Simulation summary

When cubic WNa2O4 is calculated with GGA-PBEsol, the unit cell volume is 755.9 Å³ and the number of atoms in the cell is 56.
When Sr2CuRuO6 (I4/m) is calculated with r2SCAN+U, the cell volume V is 243.0 Å³, the number of atoms in the cell is 20 and the volume per atom is 12.15 Å³.
We ran SevenNet-0 (machine-learned potential) on Zn2CoFeHf8 (I4/mmm, No. 139) and found that its conventional cell volume (Z = 2) is 451.9 Å³.
When Tl6SI4 (P4/mnc, No. 128) is calculated with GGA-PBEsol, the unit cell volume (22 atoms) is 783.9 Å³.
When Zr2RhPtCuSn2 (R3m) is calculated with r2SCAN+rVV10, the volume of the conventional unit cell (hexagonal axes, Z = 3) is 392.1 Å³.
We ran GGA-PBE on hexagonal La2O3 (P-3m1) and found that its volume of the conventional unit cell (5 atoms) is 83.01 Å³ and its volume per atom is 16.60 Å³.
When AcSBr (P4/nmm, No. 129) is calculated with PET-MAD-S 1.6 (machine-learned potential), the conventional cell volume (6 atoms) is 188.3 Å³.
When RhCu7 (P2/m) is calculated with PET-OMat-S (machine-learned potential), the cell volume is 97.42 Å³ and the number of atoms in the cell is 8.
When TlHBr2 (I4/mcm) is calculated with GGA-PBEsol, the cell volume V (16 atoms) is 427.4 Å³ and the volume per atom is 26.71 Å³.
We ran r2SCAN meta-GGA on MgCaSrAsSb (Cmc2_1, No. 36) and found that its volume of the unit cell is 592.3 Å³ and its number of atoms in the cell is 20.
We ran PET-OMAD-S (machine-learned potential) on double perovskite NbYBa2O6 and found that its unit-cell volume is 596.3 Å³, its number of formula units Z is 4 and its volume per atom is 14.91 Å³.
When Sn2Au7Cs9 (P-42m, No. 111) is calculated with r2SCAN meta-GGA, the cell volume (36 atoms) is 1598 Å³ and the volume per atom is 44.40 Å³.
When ThAgSbO (P4/nmm) is calculated with r2SCAN meta-GGA, the cell volume (8 atoms) is 164.7 Å³ and the volume per atom is 20.59 Å³.
When Al5PAs4 (R3m, No. 160) is calculated with GFN1-xTB (tight binding), the volume of the conventional unit cell (hexagonal axes) is 647.4 Å³ and the number of atoms in the cell is 30.
When Zn2AgPd2Ca (P-3m1, No. 164) is calculated with DFT-LDA, the cell volume V (Z = 1) is 101.1 Å³.
When ZnNaAs (P4/nmm, No. 129) is calculated with HSE06 hybrid DFT, the cell volume (6 atoms) is 123.1 Å³.
We ran r2SCAN meta-GGA on Cu3Ni2Sc (P6/mmm, No. 191) and found that its unit cell volume is 78.60 Å³ and its number of atoms in the cell is 6.
We ran r2SCAN meta-GGA on MgCd4S5 (I-4m2, No. 119) and found that its conventional cell volume is 496.4 Å³, its number of atoms in the cell is 20 and its volume per atom is 24.82 Å³.
When BaVF6 (R-3m) is calculated with GGA-PBEsol, the volume of the unit cell (hexagonal axes, Z = 3) is 335.4 Å³ and the volume per atom is 13.97 Å³.
When Hg2SeTe (P3m1, No. 156) is calculated with PET-MAD-S 1.6 (machine-learned potential), the unit cell volume is 391.5 Å³ and the number of atoms in the cell is 12.
We ran GGA-PBEsol on Zn2SrK2Se4 (C2/m, No. 12) and found that its unit-cell volume is 493.7 Å³ and its number of atoms in the cell is 18.
We ran r2SCAN meta-GGA on WReAlSi (P4/nmm) and found that its unit-cell volume (Z = 2) is 112.5 Å³.
When Fe3TlTe3 (P2_1/m, No. 11) is calculated with r2SCAN meta-GGA, the volume of the unit cell is 340.9 Å³ and the number of formula units Z is 2.
We ran r2SCAN meta-GGA on GaZn2AgO4 (Ama2, No. 40) and found that its unit cell volume (Z = 4) is 407.1 Å³.